compound & symmetry & functional & remark & result \\
\hline
VGa2F4 & I4/mmm & DFT-PBEsol & doubtful & unit-cell volume (Z = 2) 237.3 Å³ \\
Cs2AgYCl6 & Fm-3m & DFT-PBEsol & - & unit-cell volume (Z = 4) 1182 Å³ \\
Ba2Mg4CoPt & Pm & DFT-r2SCAN & - & unit-cell volume 655.7 Å³; number of formula units Z 3; volume per atom 27.32 Å³ \\
Al2Se5 & C2/m & rVV10 & - & unit-cell volume (14 atoms) 359.7 Å³ \\
CoPt3Si8 & Cmmm & DFT-r2SCAN & - & unit-cell volume (Z = 2) 360.7 Å³; volume per atom 15.03 Å³ \\
Sc2Zr2SeS5 & Pm & DFT-r2SCAN & - & unit-cell volume 223.4 Å³; number of formula units Z 1; volume per atom 22.34 Å³ \\
BaMg3 & Fm-3m & DFT-PBEsol & - & unit-cell volume (Z = 4) 467.6 Å³; volume per atom 29.22 Å³ \\
SiSn & Fm-3m & GFN1-xTB (tight binding) & - & unit-cell volume 157.1 Å³; number of formula units Z 4 \\
AcPt2Si & Cmcm & DFT-r2SCAN & - & unit-cell volume (Z = 4) 337.6 Å³; volume per atom 21.10 Å³ \\
mercuric selenide & Pnma & r2SCAN+D3(BJ) & - & unit-cell volume 221.2 Å³; number of formula units Z 4 \\
Al2NP & R-3m & DFT (LDA) & - & unit-cell volume (hexagonal axes) 138.4 Å³; number of formula units Z 3; volume per atom 11.53 Å³ \\
ilmenite-type ZnGeO3 & R-3 & rigid-ion Morse (force field) & - & unit-cell volume (hexagonal axes) 291.8 Å³; number of atoms in the cell 30 \\